{"formula": "SrCuSn2Ge", "sg": "I4mm", "xc": "PET-OMat-S (machine-learned potential)", "Hill shear modulus [GPa]": 14.31, "E_Hill [GPa]": 39.27, "C11 [GPa]": 62.82, "C12 [GPa]": 51.54, "C13 [GPa]": 38.17, "C33 [GPa]": 79.76}
{"formula": "Ba2Au4Sn2SeS5Te2", "sg": "P1", "xc": "PET-OMat-S+D3(BJ) (machine-learned potential)", "Hill shear modulus [GPa]": 10.22, "E_Hill [GPa]": 27.46, "νH": 0.344, "longitudinal acoustic velocity (polycrystalline average) [km s⁻¹]": 2.550, "vt (polycrystal) [km s⁻¹]": 1.245, "ΘD (elastic) [K]": 136.7}
{"formula": "BaGaAlSe4", "sg": "P4/nbm", "xc": "PBEsol", "Hill shear modulus [GPa]": 16.67, "E_Hill [GPa]": 42.29, "C11 [GPa]": 49.89, "C12 [GPa]": 16.95, "C13 [GPa]": 16.59, "C33 [GPa]": 79.09}
{"formula": "CdPbAs2", "sg": "I-42d", "xc": "PET-MAD-S 1.6 (machine-learned potential)", "Hill shear modulus [GPa]": 19.55, "E_Hill [GPa]": 51.86, "C11 [GPa]": 65.24, "C12 [GPa]": 42.02, "C13 [GPa]": 41.76, "C33 [GPa]": 66.15}
{"formula": "Sr6IrRhC6P4N2", "sg": "Pm", "xc": "r²SCAN", "Hill shear modulus [GPa]": 17.42, "E_Hill [GPa]": 44.58, "ΔH_mix relative to Sr3IrC3P2N (Pm) and Sr3RhC3P2N (Pm) [meV atom⁻¹]": -6.646, "νH": 0.280, "longitudinal acoustic velocity (polycrystalline average) [km s⁻¹]": 3.774, "vt (polycrystal) [km s⁻¹]": 2.088}
{"formula": "TiPdHg2", "sg": "P4/mmm", "xc": "PET-OMat-S (machine-learned potential)", "remark": "not the ground state", "Hill shear modulus [GPa]": 28.46, "E_Hill [GPa]": 78.52, "C11 [GPa]": 129.1, "C12 [GPa]": 100.5, "C13 [GPa]": 97.49, "C33 [GPa]": 126.8}
{"formula": "BaCaZnSn", "sg": "F-43m", "xc": "PET-OMat-S (machine-learned potential)", "Hill shear modulus [GPa]": 15.32, "E_Hill [GPa]": 38.97, "C11 [GPa]": 46.49, "C12 [GPa]": 19.47, "C44 [GPa]": 16.66, "νH": 0.272}
{"formula": "SrNiPdSi", "sg": "R3m", "xc": "SevenNet-l3i5 (machine-learned potential)", "Hill shear modulus [GPa]": 28.10, "E_Hill [GPa]": 74.70, "C11 [GPa]": 138.9, "C12 [GPa]": 64.72, "C13 [GPa]": 44.45, "C33 [GPa]": 91.87}
{"formula": "Sr2AuO2Cl", "sg": "R-3m", "xc": "MACE-MPA-0 (machine-learned potential)", "Hill shear modulus [GPa]": 12.02, "E_Hill [GPa]": 33.18, "C11 [GPa]": 71.87, "C12 [GPa]": 39.07, "C13 [GPa]": 29.36, "C33 [GPa]": 74.34}
{"formula": "TaNb2V2", "sg": "Cmcm", "xc": "PET-MAD-S 1.6 (machine-learned potential)", "Hill shear modulus [GPa]": 25.75, "E_Hill [GPa]": 72.82, "maximum phonon frequency at Γ (simulation cell) [cm-1]": 228.2, "ΔH_mix relative to Ta3V2 (I4/mmm) and Nb3V2 (I4/mmm) [meV atom⁻¹]": 2.629, "νH": 0.414, "longitudinal acoustic velocity (polycrystalline average) [km s⁻¹]": 4.298}
{"formula": "TiIrRuCu", "sg": "Pmmm", "xc": "PET-OMAD-S (machine-learned potential)", "Hill shear modulus [GPa]": 111.6, "E_Hill [GPa]": 288.6, "νH": 0.293, "longitudinal acoustic velocity (polycrystalline average) [km s⁻¹]": 5.491, "vt (polycrystal) [km s⁻¹]": 2.973, "ΘD (elastic) [K]": 416.9}
{"formula": "Y2B2O4SeS", "sg": "Cm", "xc": "PBEsol", "Hill shear modulus [GPa]": 18.57, "E_Hill [GPa]": 50.45, "maximum phonon frequency at Γ (simulation cell) [cm-1]": 1481, "ΔH_mix relative to YBO2Se (Cmc21) and YBO2S (Cmc21) [meV atom⁻¹]": 5.659, "νH": 0.359, "longitudinal acoustic velocity (polycrystalline average) [km s⁻¹]": 5.023}
{"formula": "NaBTiO4", "sg": "I-4", "xc": "PBEsol", "Hill shear modulus [GPa]": 33.54, "E_Hill [GPa]": 84.94, "C11 [GPa]": 112.4, "C12 [GPa]": 27.77, "C13 [GPa]": 39.29}
{"formula": "V9Te7Se", "sg": "P1", "xc": "MACE-MPA-0 (machine-learned potential)", "Hill shear modulus [GPa]": 29.64, "E_Hill [GPa]": 73.58, "maximum phonon frequency at Γ (simulation cell) [cm-1]": 216.1, "νH": 0.241, "longitudinal acoustic velocity (polycrystalline average) [km s⁻¹]": 3.588, "vt (polycrystal) [km s⁻¹]": 2.095}
{"formula": "Sr4AuCu3", "sg": "Pmm2", "xc": "PET-OMat-S (machine-learned potential)", "Hill shear modulus [GPa]": 15.08, "E_Hill [GPa]": 38.72, "νH": 0.284, "longitudinal acoustic velocity (polycrystalline average) [km s⁻¹]": 3.066, "vt (polycrystal) [km s⁻¹]": 1.685, "ΘD (elastic) [K]": 182.3}
{"formula": "Ti6In2O", "sg": "Fm-3m", "xc": "r²SCAN", "Hill shear modulus [GPa]": 59.05, "E_Hill [GPa]": 154.7, "C11 [GPa]": 171.5, "C12 [GPa]": 117.5, "C44 [GPa]": 98.91}